Calculated properties

[r²SCAN+rVV10] ordered InSb0.125As0.875 in F-43m, No. 216, 121Sb Mössbauer parameters: Sb Mössbauer isomer shift with respect to InSb = 0.80 mm/s, quadrupole coupling eQV_zz at the Sb site = 0.00 mm/s